Computed values

## Y2Cu2O5 (space group #12)
hybrid DFT (HSE06) results
ε_inf: 4.68
optical refractive index: 2.16
n_max − n_min: 0.431
reflectance in the transparent region below the gap: 0.135
α_e: 14.4 Å³ per formula unit

## Sr2RhF7 (space group #14)
DFT (r2SCAN) results
ε_inf: 2.55
ε_0 − ε_∞: 6.12
optical refractive index: 1.60
n_max − n_min: 0.027
reflectance in the transparent region below the gap: 0.053
α_e: 11.3 Å³ per formula unit

## MgIrO4 (space group P21/c)
hybrid DFT (HSE06) results
ε_inf: 11.8
optical refractive index: 3.43
n_max − n_min: 1.389
reflectance in the transparent region below the gap: 0.301
α_e: 12.1 Å³ per formula unit

## Bi6ZnO8(SO4)2 (space group #5)
DFT (r2SCAN) results
ε_inf: 4.32
ε_0 − ε_∞: 19.6
optical refractive index: 2.08
n_max − n_min: 0.175
reflectance in the transparent region below the gap: 0.123
α_e: 45.3 Å³ per formula unit